First-principles data

Q: What does DFT (r2SCAN) give for PdCoNiAgO₄ [P2/m]?
A: The bulk modulus B is 192 GPa.

Task: estimate the hybrid DFT (HSE06) result for a random alloy of MgTi0.375Ge0.625O3 [R-3].
Answer: theoretical band gap 5.3 eV